DFT results

When Co<sub>3</sub>Ge<sub>2</sub> (R-3m, #166) is calculated with DFT (r2SCAN) (remark: other calculations of this phase find no net moment), the magnetic moment per formula unit is 2.98 μB.
When MnCr<sub>2</sub>TiSe<sub>6</sub> (R3, #146) is calculated with DFT (r2SCAN), the magnetic moment per formula unit is 1.00 μB.
When Ho<sub>3</sub>Cu<sub>3</sub>AlSi<sub>2</sub> (Pnma, #62) is calculated with DFT (r2SCAN) (remark: 4f moments left out), the magnetic moment per formula unit is 0.00 μB.
When MoF<sub>6</sub>·H<sub>2</sub>O (Cm, #8) is calculated with r²SCAN+rVV10, the magnetic moment per formula unit is 0.00 μB.
We ran DFT-PBE on ScCrReB<sub>6</sub> (Pmma, #51) and found that its magnetic moment per formula unit is 1.64 μB.
When beta-tin monoselenide is calculated with rev-vdW-DF2, the magnetic moment per formula unit is 0.00 μB.
When K<sub>2</sub>Zr<sub>3</sub>N<sub>4</sub>Te (P4/nmm, #129) is calculated with DFT (r2SCAN), the magnetic moment per formula unit is 0.00 μB.
When Fe<sub>3</sub>Pd<sub>4</sub> (R3, #146) is calculated with hybrid DFT (HSE06) (remark: another spin order may be lower), the magnetic moment per formula unit is 11.09 μB.
We ran N12-SX on Li3NiO2 (P42/mnm) (remark: another spin order may be lower) and found that its magnetic moment per formula unit is 1.00 μB.
When MnCoGe (P6<sub>3</sub>/mmc, #194) is calculated with DFT-PBEsol, the magnetic moment per formula unit is 2.80 μB.
When CaSmGa (P63/mmc) is calculated with DFT (r2SCAN) (remark: 4f moments left out), the magnetic moment per formula unit is 0.00 μB.
We ran DFT (r2SCAN) on Cs5Ge3 (Amm2) and found that its magnetic moment per formula unit is 0.00 μB.
We ran hybrid DFT (HSE06) on ThSnNSeI (P4/nmm) and found that its magnetic moment per formula unit is 0.00 μB.
We ran DFT (LDA) on AlCo3 (Pm-3m) and found that its magnetic moment per formula unit is 1.29 μB.
We ran r²SCAN+rVV10 on SnOF2 (C2/c) and found that its magnetic moment per formula unit is 0.00 μB.
We ran r²SCAN+U on Sr<sub>3</sub>CrO<sub>5</sub> (P6<sub>3</sub>mc, #186) (remark: the magnetic order is undecided) and found that its magnetic moment per formula unit is 2.00 μB.
We ran r²SCAN+rVV10 on NbTc<sub>2</sub>Sb (Fm-3m, #225) and found that its magnetic moment per formula unit is 0.00 μB.
We ran DFT (r2SCAN) on Li<sub>2</sub>LaPd<sub>2</sub> (I4/mmm, #139) and found that its magnetic moment per formula unit is 0.00 μB.
When MgFeCu2N (P4/mmm) is calculated with DFT-PBEsol, the magnetic moment per formula unit is 0.00 μB.
We ran DFT (r2SCAN) on LiMnIrH6 (F-43m) and found that its magnetic moment per formula unit is 0.00 μB.
We ran r²SCAN+rVV10 on alpha-GeTe (R3m) and found that its magnetic moment per formula unit is 0.00 μB.
When Zr3Ti3Ga2Si (P-62m) is calculated with DFT (r2SCAN), the magnetic moment per formula unit is 0.00 μB.
We ran r²SCAN+U on Ra3Ta2VO9 (P-3m1) and found that its magnetic moment per formula unit is 0.00 μB.
We ran DFT (r2SCAN) on Cu2HgMnSe4 (I-42m) and found that its magnetic moment per formula unit is 3.00 μB.